## NiLuO₂ [P2₁/m, No. 11], double counting: following, bands: pbesol, kelvin: 600
PBEsol+DMFT at 600 K, paramagnetic results
PM-phase electronic gap within DMFT: 1.4 eV
maximum single-axis long-lived local moment of the paramagnetic phase from DMFT: 0.99 Bohr magnetons
largest instantaneous local magnetic moment along one axis from DMFT: 1.12 Bohr magnetons